Calculated properties

Ba3PtIn (C2/m) / r²SCAN / V_zz(In) -7.40 ×10²¹ V/m² / In quadrupolar asymmetry parameter η_Q 0.52 / magnitude of C_Q(In) 138 MHz / position of the highest-frequency peak in the indium NQR spectrum 22.5 MHz
LaCoPd2Ga4 (R-3m) / r²SCAN / V_zz(La) 5.88 ×10²¹ V/m² / La quadrupolar asymmetry parameter η_Q 0.02 / magnitude of C_Q(La) 29.3 MHz / position of the highest-frequency peak in the lanthanum NQR spectrum 6.27 MHz / V_zz(Co) 0.83 ×10²¹ V/m² / Co quadrupolar asymmetry parameter η_Q 0.11
Fe2RuI8 (C2/m) / r2SCAN+U+rVV10 / V_zz(Fe) 3.08 ×10²¹ V/m² / Fe quadrupolar asymmetry parameter η_Q 0.51 / V_zz(Ru) -7.94 ×10²¹ V/m² / Ru quadrupolar asymmetry parameter η_Q 0.91 / magnitude of C_Q(Ru) 88.3 MHz / position of the highest-frequency peak in the ruthenium NQR spectrum 23.7 MHz
KYS2 (R-3m) / r2SCAN+rVV10 / V_zz(K) -1.84 ×10²¹ V/m² / K quadrupolar asymmetry parameter η_Q 0.00 / magnitude of C_Q(K) 2.69 MHz / position of the highest-frequency peak in the potassium NQR spectrum 1.34 MHz / V_zz(Y) 1.92 ×10²¹ V/m² / Y quadrupolar asymmetry parameter η_Q 0.00
Mg6Ag10Zn (P-31m) / r²SCAN / V_zz(Mg) 0.60 ×10²¹ V/m² / Mg quadrupolar asymmetry parameter η_Q 0.02 / magnitude of C_Q(Mg) 2.88 MHz / position of the highest-frequency peak in the magnesium NQR spectrum 0.864 MHz / V_zz(Zn) 3.06 ×10²¹ V/m² / Zn quadrupolar asymmetry parameter η_Q 0.00
Hf4AlN2 (Cmcm) / r²SCAN / V_zz(Al) 1.35 ×10²¹ V/m² / Al quadrupolar asymmetry parameter η_Q 0.27 / magnitude of C_Q(Al) 4.78 MHz / position of the highest-frequency peak in the aluminum NQR spectrum 1.41 MHz / V_zz(N) -1.30 ×10²¹ V/m² / N quadrupolar asymmetry parameter η_Q 0.78
MgPt6Ga8 (R-3) / r²SCAN / V_zz(Mg) 2.63 ×10²¹ V/m² / Mg quadrupolar asymmetry parameter η_Q 0.00 / magnitude of C_Q(Mg) 12.7 MHz / position of the highest-frequency peak in the magnesium NQR spectrum 3.80 MHz
KCaBiBr6 (P-31c) / r2SCAN+rVV10 / V_zz(K) 0.041 ×10²¹ V/m² / K quadrupolar asymmetry parameter η_Q 0.00 / magnitude of C_Q(K) 0.059 MHz / position of the highest-frequency peak in the potassium NQR spectrum 0.030 MHz / V_zz(Ca) 0.177 ×10²¹ V/m² / Ca quadrupolar asymmetry parameter η_Q 0.00
CeBi2Cu2O4S2 (I4/mmm) / r²SCAN / V_zz(S) -1.73 ×10²¹ V/m² / S quadrupolar asymmetry parameter η_Q 0.06 / magnitude of C_Q(S) 2.90 MHz / position of the highest-frequency peak in the sulfur NQR spectrum 1.45 MHz
Mn2InGaO6 (R3) / r2SCAN+U / V_zz(In) 5.33 ×10²¹ V/m² / In quadrupolar asymmetry parameter η_Q 0.00 / magnitude of C_Q(In) 99.5 MHz / position of the highest-frequency peak in the indium NQR spectrum 16.6 MHz / V_zz(Ga) 2.28 ×10²¹ V/m² / Ga quadrupolar asymmetry parameter η_Q 0.00
ScNbRu2 (P4/mmm) / r²SCAN / V_zz(Sc) 0.73 ×10²¹ V/m² / Sc quadrupolar asymmetry parameter η_Q 0.00 / magnitude of C_Q(Sc) 3.91 MHz / position of the highest-frequency peak in the scandium NQR spectrum 0.837 MHz / V_zz(Nb) -1.79 ×10²¹ V/m² / Nb quadrupolar asymmetry parameter η_Q 0.00
La3CuAl3 (C2/m) / r²SCAN / V_zz(Cu) 1.27 ×10²¹ V/m² / Cu quadrupolar asymmetry parameter η_Q 0.61 / magnitude of C_Q(Cu) 6.74 MHz / position of the highest-frequency peak in the copper NQR spectrum 3.57 MHz
Rh2Zn5 (R-3m) / r²SCAN / V_zz(Rh) -2.54 ×10²¹ V/m² / Rh quadrupolar asymmetry parameter η_Q 0.00
Y2Ir3ZnGe4 (P-4m2) / r²SCAN / V_zz(Y) 3.99 ×10²¹ V/m² / Y quadrupolar asymmetry parameter η_Q 0.40 / V_zz(Zn) 1.31 ×10²¹ V/m² / Zn quadrupolar asymmetry parameter η_Q 0.00 / magnitude of C_Q(Zn) 3.87 MHz / position of the highest-frequency peak in the zinc NQR spectrum 1.16 MHz
AgBiP2Se6 (R-3) / r2SCAN+rVV10 / V_zz(Ag) -0.017 ×10²¹ V/m² / Ag quadrupolar asymmetry parameter η_Q 0.00 / V_zz(Bi) 0.37 ×10²¹ V/m² / Bi quadrupolar asymmetry parameter η_Q 0.00 / magnitude of C_Q(Bi) 3.74 MHz / position of the highest-frequency peak in the bismuth NQR spectrum 0.623 MHz
narsarsukite (Na2TiSi4O11) / r²SCAN / V_zz(Na) 1.20 ×10²¹ V/m² / Na quadrupolar asymmetry parameter η_Q 0.28 / magnitude of C_Q(Na) 3.01 MHz / position of the highest-frequency peak in the sodium NQR spectrum 1.52 MHz / V_zz(Ti) -4.78 ×10²¹ V/m² / Ti quadrupolar asymmetry parameter η_Q 0.00
cubic RbBH4 (F-43m) / r²SCAN / V_zz(Rb) 0.00 ×10²¹ V/m² / V_zz(B) 0.00 ×10²¹ V/m² / V_zz(H) 1.79 ×10²¹ V/m² / H quadrupolar asymmetry parameter η_Q 0.00 / magnitude of C_Q(H) 0.123 MHz / position of the highest-frequency peak in the hydrogen NQR spectrum 0.093 MHz
YMgCo2Ni2 (Imm2) / r²SCAN / V_zz(Y) 0.98 ×10²¹ V/m² / Y quadrupolar asymmetry parameter η_Q 0.75 / V_zz(Mg) -0.03 ×10²¹ V/m² / V_zz(Co) -3.43 ×10²¹ V/m² / Co quadrupolar asymmetry parameter η_Q 0.59 / magnitude of C_Q(Co) 34.9 MHz
BiMo2F11 (Ibam) / r2SCAN+U / V_zz(Bi) -4.40 ×10²¹ V/m² / Bi quadrupolar asymmetry parameter η_Q 0.10 / magnitude of C_Q(Bi) 44.9 MHz / position of the highest-frequency peak in the bismuth NQR spectrum 7.48 MHz / V_zz(Mo) 13.2 ×10²¹ V/m² / Mo quadrupolar asymmetry parameter η_Q 0.76
Ca4PS2Cl (I4/mmm) / r²SCAN / V_zz(Cl) 0.39 ×10²¹ V/m² / Cl quadrupolar asymmetry parameter η_Q 0.00 / magnitude of C_Q(Cl) 0.764 MHz / position of the highest-frequency peak in the chlorine NQR spectrum 0.382 MHz
Li4PtSiO6 (C2) / r²SCAN / V_zz(Si) -0.63 ×10²¹ V/m² / Si quadrupolar asymmetry parameter η_Q 0.90
CaIr2GeSi (I4mm) / r²SCAN / V_zz(Ca) -2.25 ×10²¹ V/m² / Ca quadrupolar asymmetry parameter η_Q 0.00 / magnitude of C_Q(Ca) 2.22 MHz / position of the highest-frequency peak in the calcium NQR spectrum 0.475 MHz / V_zz(Ge) 0.92 ×10²¹ V/m² / Ge quadrupolar asymmetry parameter η_Q 0.00
Ba2Ag3Ga4Sn (P-4m2) / r²SCAN / V_zz(Ba) -3.89 ×10²¹ V/m² / Ba quadrupolar asymmetry parameter η_Q 0.85 / magnitude of C_Q(Ba) 22.2 MHz / position of the highest-frequency peak in the barium NQR spectrum 12.4 MHz / V_zz(Sn) -10.5 ×10²¹ V/m² / Sn quadrupolar asymmetry parameter η_Q 0.00
Y2UAs3 (I4/mmm) / r²SCAN / V_zz(Y) 0.42 ×10²¹ V/m² / Y quadrupolar asymmetry parameter η_Q 0.50
ScPd2Cu (P4/mmm) / r²SCAN / V_zz(Sc) -0.03 ×10²¹ V/m² / V_zz(Pd) -9.67 ×10²¹ V/m² / Pd quadrupolar asymmetry parameter η_Q 0.20 / magnitude of C_Q(Pd) 154 MHz / position of the highest-frequency peak in the palladium NQR spectrum 45.9 MHz / V_zz(Cu) -2.71 ×10²¹ V/m²
NiC2N4H2 (Pnnm) / r²SCAN / V_zz(Ni) -2.37 ×10²¹ V/m² / Ni quadrupolar asymmetry parameter η_Q 0.42 / magnitude of C_Q(Ni) 9.27 MHz / position of the highest-frequency peak in the nickel NQR spectrum 4.77 MHz / V_zz(C) -3.26 ×10²¹ V/m² / C quadrupolar asymmetry parameter η_Q 0.21
Ta4CoSi (I422) / r²SCAN / V_zz(Ta) -11.2 ×10²¹ V/m² / Ta quadrupolar asymmetry parameter η_Q 0.14 / magnitude of C_Q(Ta) 859 MHz / position of the highest-frequency peak in the tantalum NQR spectrum 184 MHz / V_zz(Co) 1.75 ×10²¹ V/m² / Co quadrupolar asymmetry parameter η_Q 0.00
Ti6BBi2 (P-62m) / r²SCAN / V_zz(B) -0.64 ×10²¹ V/m² / B quadrupolar asymmetry parameter η_Q 0.00 / magnitude of C_Q(B) 0.624 MHz / position of the highest-frequency peak in the boron NQR spectrum 0.312 MHz / V_zz(Bi) 9.51 ×10²¹ V/m² / Bi quadrupolar asymmetry parameter η_Q 0.00
Ta3Nb4Ni6 (R-3m) / r²SCAN / V_zz(Ni) 0.97 ×10²¹ V/m² / Ni quadrupolar asymmetry parameter η_Q 0.41 / magnitude of C_Q(Ni) 3.80 MHz / position of the highest-frequency peak in the nickel NQR spectrum 1.95 MHz
ZrNbSb (Pnma) / r²SCAN / V_zz(Zr) 3.65 ×10²¹ V/m² / Zr quadrupolar asymmetry parameter η_Q 0.83 / magnitude of C_Q(Zr) 15.5 MHz / position of the highest-frequency peak in the zirconium NQR spectrum 4.23 MHz / V_zz(Nb) -6.29 ×10²¹ V/m² / Nb quadrupolar asymmetry parameter η_Q 0.55
Ni6Cu5Ga (Immm) / r²SCAN / V_zz(Ga) -2.56 ×10²¹ V/m² / Ga quadrupolar asymmetry parameter η_Q 0.05 / magnitude of C_Q(Ga) 10.6 MHz / position of the highest-frequency peak in the gallium NQR spectrum 5.29 MHz
SrErCuTe3 (Cmcm) / r2SCAN+rVV10 / V_zz(Sr) -2.31 ×10²¹ V/m² / Sr quadrupolar asymmetry parameter η_Q 0.43 / magnitude of C_Q(Sr) 17.0 MHz / position of the highest-frequency peak in the strontium NQR spectrum 2.79 MHz / V_zz(Cu) 0.72 ×10²¹ V/m² / Cu quadrupolar asymmetry parameter η_Q 0.55